Task: estimate the r2SCAN+rVV10 result for Th3P4-type U3Sb4.
Answer: interband part of Im ε(ω) at a photon energy of 3 eV 14 and interband part of Im ε(ω) at a photon energy of 5 eV 11

Task: estimate the r2SCAN meta-GGA result for Ta3W in Cmcm.
Answer: interband part of Im ε(ω) at a photon energy of 0.5 eV 84, interband part of Im ε(ω) at a photon energy of 0.75 eV 30, interband part of Im ε(ω) at a photon energy of 1 eV 14, interband part of Im ε(ω) at a photon energy of 1.25 eV 9.1, interband part of Im ε(ω) at a photon energy of 1.5 eV 9.1 and interband part of Im ε(ω) at a photon energy of 2 eV 12

Task: estimate the r2SCAN meta-GGA result for InRuY4 in F-43m, No. 216.
Answer: interband part of Im ε(ω) at a photon energy of 0.5 eV 71, interband part of Im ε(ω) at a photon energy of 0.75 eV 41, interband part of Im ε(ω) at a photon energy of 1 eV 36, interband part of Im ε(ω) at a photon energy of 1.25 eV 34, interband part of Im ε(ω) at a photon energy of 1.5 eV 24 and interband part of Im ε(ω) at a photon energy of 2 eV 19

Q: What does r2SCAN meta-GGA give for InZr4GeC2 in P-6m2, No. 187?
A: The interband part of Im ε(ω) at a photon energy of 3 eV is 12 and the interband part of Im ε(ω) at a photon energy of 5 eV is 9.9.

Q: What does r2SCAN meta-GGA give for SrRuRhB2 in I-4m2?
A: The interband part of Im ε(ω) at a photon energy of 3 eV is 8.4 and the interband part of Im ε(ω) at a photon energy of 5 eV is 8.0.

Task: estimate the r2SCAN meta-GGA result for Mg4IrGe in C2/c.
Answer: interband part of Im ε(ω) at a photon energy of 3 eV 12 and interband part of Im ε(ω) at a photon energy of 5 eV 6.0

Q: What does r2SCAN meta-GGA give for Au5Mn2 in C2/m, No. 12?
A: The interband part of Im ε(ω) at a photon energy of 0.5 eV is 38, the interband part of Im ε(ω) at a photon energy of 0.75 eV is 39, the interband part of Im ε(ω) at a photon energy of 1 eV is 52, the interband part of Im ε(ω) at a photon energy of 1.25 eV is 44, the interband part of Im ε(ω) at a photon energy of 1.5 eV is 31 and the interband part of Im ε(ω) at a photon energy of 2 eV is 22.

Task: estimate the r2SCAN meta-GGA result for SnV3 in Cmcm, No. 63.
Answer: interband part of Im ε(ω) at a photon energy of 0.5 eV 47, interband part of Im ε(ω) at a photon energy of 0.75 eV 44, interband part of Im ε(ω) at a photon energy of 1 eV 36, interband part of Im ε(ω) at a photon energy of 1.25 eV 35, interband part of Im ε(ω) at a photon energy of 1.5 eV 30 and interband part of Im ε(ω) at a photon energy of 2 eV 22

Task: estimate the r2SCAN meta-GGA result for ZrTiAsP in P-6m2.
Answer: interband part of Im ε(ω) at a photon energy of 0.5 eV 50, interband part of Im ε(ω) at a photon energy of 0.75 eV 43, interband part of Im ε(ω) at a photon energy of 1 eV 36, interband part of Im ε(ω) at a photon energy of 1.25 eV 28, interband part of Im ε(ω) at a photon energy of 1.5 eV 21 and interband part of Im ε(ω) at a photon energy of 2 eV 21

Task: estimate the r2SCAN meta-GGA result for fluorite-type NbH2 in Fm-3m.
Answer: interband part of Im ε(ω) at a photon energy of 3 eV 14 and interband part of Im ε(ω) at a photon energy of 5 eV 4.8

Task: estimate the r2SCAN meta-GGA result for Zn5Au3Ca2 in P-4m2, No. 115.
Answer: interband part of Im ε(ω) at a photon energy of 0.5 eV 88, interband part of Im ε(ω) at a photon energy of 0.75 eV 74, interband part of Im ε(ω) at a photon energy of 1 eV 35, interband part of Im ε(ω) at a photon energy of 1.25 eV 24, interband part of Im ε(ω) at a photon energy of 1.5 eV 16 and interband part of Im ε(ω) at a photon energy of 2 eV 14

Q: What does r2SCAN+rVV10 give for ordered Zr0.5Ti0.5Se2 in P2/m, No. 10?
A: The interband part of Im ε(ω) at a photon energy of 0.5 eV is 1.1, the interband part of Im ε(ω) at a photon energy of 0.75 eV is 4.9, the interband part of Im ε(ω) at a photon energy of 1 eV is 8.8, the interband part of Im ε(ω) at a photon energy of 1.25 eV is 11, the interband part of Im ε(ω) at a photon energy of 1.5 eV is 18 and the interband part of Im ε(ω) at a photon energy of 2 eV is 15.

Q: What does r2SCAN meta-GGA give for GaZn2Pd5Ca2 in P4/mbm, No. 127?
A: The interband part of Im ε(ω) at a photon energy of 3 eV is 7.9 and the interband part of Im ε(ω) at a photon energy of 5 eV is 6.2.

Q: What does r2SCAN meta-GGA give for ZnRu3Nb2 in Cmmm, No. 65?
A: The interband part of Im ε(ω) at a photon energy of 0.5 eV is 36, the interband part of Im ε(ω) at a photon energy of 0.75 eV is 31, the interband part of Im ε(ω) at a photon energy of 1 eV is 28, the interband part of Im ε(ω) at a photon energy of 1.25 eV is 28, the interband part of Im ε(ω) at a photon energy of 1.5 eV is 27 and the interband part of Im ε(ω) at a photon energy of 2 eV is 34.

Task: estimate the r2SCAN+rVV10 result for RhLaSr in P3m1, No. 156.
Answer: interband part of Im ε(ω) at a photon energy of 3 eV 11 and interband part of Im ε(ω) at a photon energy of 5 eV 3.4

Q: What does r2SCAN meta-GGA give for InRh2Gd in P4/mmm, No. 123?
A: The interband part of Im ε(ω) at a photon energy of 0.5 eV is 17, the interband part of Im ε(ω) at a photon energy of 0.75 eV is 30, the interband part of Im ε(ω) at a photon energy of 1 eV is 41, the interband part of Im ε(ω) at a photon energy of 1.25 eV is 46, the interband part of Im ε(ω) at a photon energy of 1.5 eV is 30 and the interband part of Im ε(ω) at a photon energy of 2 eV is 23.